Simulation summary

formula	symmetry	functional	bulk modulus B [GPa]
Sc<sub>12</sub>Co<sub>6</sub>Al	Im-3, cubic	DFT-r2SCAN	75
MoNb3CN2	Imm2, orthorhombic	PET-MAD-S 1.6 (machine-learned potential)	246
YRhZn	Pnma, orthorhombic	DFT-r2SCAN	110
Y<sub>2</sub>NiCu<sub>3</sub>Ge<sub>4</sub>	P-4m2, tetragonal	DFT-r2SCAN	113